DFT-r2SCAN run on RbSr₄(BO₃)₃ [Ama2] finished: shortest B–O bond length = 1.36 Å, shortest Sr–O bond length = 2.51 Å, shortest Rb–O bond length = 2.96 Å